Simulation summary

When NaBaLaI$_6$ [No. 143] is calculated with HSE06+BSE (remark: doubtful), the binding energy of the lowest direct exciton is 0.800 eV, the energy of the lowest bright exciton is 3.198 eV and the refractive index at 589 nm with excitons is 2.250.